First-principles data

Formula & Symmetry & Functional & Result \\
\hline
Au2SnSb & P4/mmm & SevenNet-l3i5 (machine-learned potential) & volume of the unit cell 97.28 Å³; number of atoms in the cell 4; volume per atom 24.32 Å³ \\
ordered Mg$_{0.5}$Zn$_{0.5}$Hf$_{2}$ & P4/mmm, No. 123 & DFT (r2SCAN) & volume of the unit cell 126.0 Å³; number of atoms in the cell 6 \\
ZnSc2SnO6 & R3 & DFT-PBEsol & volume of the conventional unit cell (hexagonal axes) 347.3 Å³; number of atoms in the cell 30 \\
GeLi$_{2}$O$_{3}$ & Cmc2$_{1}$, No. 36 & vdW-DF-cx & conventional cell volume 259.0 Å³; number of formula units Z 4 \\
Ti7V2B6C5 & Cmmm & DFT (r2SCAN) & volume of the conventional unit cell (40 atoms) 379.6 Å³ \\
AlGa$_{4}$N$_{8}$ScY$_{2}$ & Amm2, No. 38 & DFT (r2SCAN) & unit cell volume 420.6 Å³; number of formula units Z 2; volume per atom 13.14 Å³ \\
Br$_{3}$Cl$_{6}$Cs$_{3}$Sb$_{2}$ & P$\bar{3}$m1, No. 164 & r²SCAN+rVV10 & cell volume V 480.5 Å³; number of formula units Z 1; volume per atom 34.32 Å³ \\
alpha-As$_{2}$Cd$_{3}$ & I4$_{1}$/acd, No. 142 & DFT (r2SCAN) & cell volume (Z = 32) 4152 Å³; volume per atom 25.95 Å³ \\
CaPdRhGe2 & I-4m2 & DFT-PBEsol & cell volume 178.2 Å³; number of formula units Z 2 \\
potassium lead arsenide KPbAs & Pnma, No. 62 & r²SCAN+rVV10 & unit-cell volume (12 atoms) 391.4 Å³ \\
beryllium indium sulfide BeIn$_{2}$S$_{4}$ & Pnma, No. 62 & DFT (r2SCAN) & cell volume (28 atoms) 572.9 Å³ \\
Al$_{2}$O$_{6}$Sb & P4$_{2}$/mnm, No. 136 & DFT (r2SCAN) & unit cell volume 177.1 Å³; number of atoms in the cell 18 \\
chalcopyrite CdP$_{2}$Sn & - & hybrid DFT (HSE06) & volume of the unit cell (16 atoms) 407.2 Å³ \\
D019 Al$_{3}$La & - & DFT (r2SCAN) & cell volume V (8 atoms) 179.4 Å³ \\
potassium thallium cerium selenide K$_{4}$TlCe$_{3}$Se$_{8}$ & R$\bar{3}$m, No. 166 & r²SCAN+rVV10 & cell volume (hexagonal axes, 48 atoms) 1466 Å³ \\
NaTl2NbO4 & Pmn21 & hybrid DFT (HSE06) & cell volume 364.5 Å³; number of atoms in the cell 16; volume per atom 22.78 Å³ \\
BaAuC6 & R-3m & r²SCAN+rVV10 & volume of the conventional unit cell (hexagonal axes) 1390 Å³; number of formula units Z 12 \\
lutetium aluminum boride LuAl$_{26}$B$_{54}$ & P6/mmm, No. 191 & DFT (r2SCAN) & volume of the conventional unit cell (Z = 1) 693.4 Å³ \\
Pr2(C2O4)(HPO3)2·4H2O & P-1 & DFT (r2SCAN) & unit-cell volume 340.5 Å³; number of atoms in the cell 30 \\
lithium vanadium fluoride Li$_{2}$V$_{5}$F$_{12}$ & R$\bar{3}$, No. 148 & r²SCAN+rVV10 & unit-cell volume (hexagonal axes) 637.8 Å³; number of formula units Z 3; volume per atom 11.19 Å³ \\
magnesium cadmium zinc sulfide MgCd$_{2}$Zn$_{3}$S$_{6}$ & P31m, No. 157 & DFT-PBEsol & volume of the conventional unit cell 258.5 Å³; number of atoms in the cell 12 \\
intermetallic Ta$_{2}$Nb$_{2}$Pt & Cm, No. 8 & SG4 & cell volume V 169.0 Å³; number of atoms in the cell 10 \\
NiAs-type CuSn & - & PET-OMAD-S (machine-learned potential) & unit cell volume (Z = 2) 72.99 Å³ \\
Na8SeS3 & Pm-3m & TPSS & unit cell volume 293.6 Å³; number of atoms in the cell 12 \\